WBeB [P6₃/mmc], wavelength: 633, thickness: 10 / PBEsol, from the optical spectrum / intraband plasma energy ħω_p 6.64 eV
BaInSn2 [P4/mmm] / r2SCAN, from the optical spectrum / intraband plasma energy ħω_p 6.41 eV
Tl2Ba2AgO6 [I4/mmm] / r2SCAN, from the optical spectrum / intraband plasma energy ħω_p 2.49 eV
YRhH₃ [Cmcm], wavelength: 633, thickness: 10 / r2SCAN, from the optical spectrum / intraband plasma energy ħω_p 4.02 eV
ZrRu2Zn [Fm-3m] / r2SCAN, from the optical spectrum / intraband plasma energy ħω_p 4.70 eV
CaHg5Zn2 [Immm] / r2SCAN, from the optical spectrum / intraband plasma energy ħω_p 5.80 eV
BaSrCu₄As₄ [P4mm] / r2SCAN, from the optical spectrum / intraband plasma energy ħω_p 4.43 eV
Y₂PbC [P6₃/mmc] / r2SCAN+rVV10, from the optical spectrum / intraband plasma energy ħω_p 4.25 eV
Ca2Tl5Bi [I4/mmm] / r2SCAN, from the optical spectrum / intraband plasma energy ħω_p 5.12 eV
CaMg2Ag [Pnma] / r2SCAN, from the optical spectrum / intraband plasma energy ħω_p 3.43 eV
CsCl-type thorium monotelluride / r2SCAN, from the optical spectrum / intraband plasma energy ħω_p 4.32 eV
ScHfN₂ [R-3m], wavelength: 633, thickness: 10 / PBEsol, from the optical spectrum / intraband plasma energy ħω_p 6.80 eV
ScZrP [Pnma] / r2SCAN, from the optical spectrum / intraband plasma energy ħω_p 2.07 eV
BaCaPt [Pnma], wavelength: 633, thickness: 10 / r2SCAN, from the optical spectrum / intraband plasma energy ħω_p 2.22 eV
Li2PdCd [Fm-3m] / r2SCAN, from the optical spectrum / intraband plasma energy ħω_p 7.52 eV
BaCd₂ [Imma] / r2SCAN+rVV10, from the optical spectrum / intraband plasma energy ħω_p 3.04 eV
ScGa [Pm-3m] / r2SCAN, from the optical spectrum / intraband plasma energy ħω_p 3.81 eV
ZrPdGa [P-62m] / r2SCAN, from the optical spectrum / intraband plasma energy ħω_p 2.72 eV
LiSrPo₃ [C222₁] / r2SCAN+rVV10, from the optical spectrum / intraband plasma energy ħω_p 4.92 eV
BaMgPt [Pnma], wavelength: 633, thickness: 10 / r2SCAN, from the optical spectrum / intraband plasma energy ħω_p 3.24 eV
Li2Mg2Pt [R-3m] / r2SCAN+rVV10, from the optical spectrum / intraband plasma energy ħω_p 5.72 eV
Cd₆As [P4/mmm] / r2SCAN+rVV10, from the optical spectrum / intraband plasma energy ħω_p 6.87 eV
trigonal barium disilicide / r2SCAN+rVV10, from the optical spectrum / intraband plasma energy ħω_p 3.58 eV
ZrCuSi [Pnma] / r2SCAN+rVV10, from the optical spectrum / intraband plasma energy ħω_p 3.17 eV